{"formula": "CdCo(AsO4)(OH)", "sg": "#62", "xc": "r²SCAN+U", "unit cell volume [Å³]": 402.1, "number of atoms in the cell": 36}
{"formula": "MgZnO2", "sg": "R3m", "xc": "PET-OMat-S+D3(BJ) (machine-learned potential)", "volume of the unit cell (hexagonal axes, 12 atoms) [Å³]": 144.2, "volume per atom [Å³]": 12.02}
{"formula": "Li4OBr2", "sg": "#139", "xc": "r²SCAN-L", "unit cell volume (Z = 2) [Å³]": 207.8}
{"formula": "LaB12Pb", "sg": "#123", "xc": "PBEsol", "unit cell volume (14 atoms) [Å³]": 144.4}
{"formula": "Mg3Y3PtCuAl", "sg": "#174", "xc": "PBEsol", "unit cell volume (Z = 1) [Å³]": 194.5, "volume per atom [Å³]": 21.61}
{"formula": "Y3C", "sg": "#166", "xc": "PBEsol", "unit cell volume (hexagonal axes, Z = 3) [Å³]": 294.8}
{"formula": "LaCu3S3", "sg": "#167", "xc": "HSE06+D3", "volume of the unit cell (hexagonal axes, Z = 6) [Å³]": 705.6}
{"formula": "Ca2ReNi2", "sg": "#12", "xc": "HSE06", "volume of the conventional unit cell [Å³]": 191.9, "number of atoms in the cell": 10}